First-principles data

Ba<sub>2</sub>Se<sub>4</sub>V (P2<sub>1</sub>/m, No. 11) by r²SCAN+U+rVV10 and HSE06 → electronic dielectric constant 6.03, ionic permittivity 6.25, refr. index 2.45, n<sub>max</sub> − n<sub>min</sub> 0.275, normal-incidence reflectivity from ε<sub>∞</sub> 0.177, optical polarizability 31.6 Å³ per formula unit
InMg<sub>3</sub>Pd<sub>2</sub> (P4/mmm, No. 123), (110)-oriented surface, 6.6 Å thick by r²SCAN+SOC → specific surface energy 1.0 J m⁻²
ThICl3 (C2/m) by hybrid DFT (HSE06) → calculated E<sub>gap</sub> 4.2 eV
2H-WSe2 (P63/mmc), interstitial N by r²SCAN+rVV10 with HSE06 band edges → ZPL position for electron capture by a center of charge 0 0.85 eV, structural relaxation energy after a defect of charge 0 captures an electron 0.09 eV, ⟨ħω⟩ (e⁻ capture, initial q = 0) 25 meV, lower bound on the electron–phonon coupling strength (Huang–Rhys S) for electron capture at defect charge 0 3.5, classical nonradiative multiphonon (NMP) barrier for electron capture in charge state 0 1.62 eV, E<sub>em</sub> (radiative e⁻ capture, initial charge 0) 0.76 eV
B<sub>2</sub>Ir<sub>2</sub>Sr (Fddd, No. 70) by HSE06 with spin–orbit coupling → relaxation-time-normalized electrical conductivity of the undoped crystal parallel to the c axis at 300 K 51 ×10¹⁸ per Ω m s, relaxation-time-normalized electrical conductivity of the undoped crystal parallel to the c axis at 600 K 54 ×10¹⁸ per Ω m s, relaxation-time-normalized electrical conductivity of the undoped crystal parallel to the c axis at 900 K 60 ×10¹⁸ per Ω m s
beryllia (P4<sub>2</sub>/mnm, No. 136), (100)-oriented surface by DFT (r2SCAN) → specific surface energy 1.0 J m⁻²
V2Ni3Pt4 (C2/m) by DFT (r2SCAN) → bulk resistivity times mean free path along the axis where the product is largest 18.4 ×10⁻¹⁶ Ω m²
FePt<sub>2</sub>Ti (I4/mmm, No. 139) by r²SCAN-L → ΔE<sub>f</sub> -0.7 eV atom⁻¹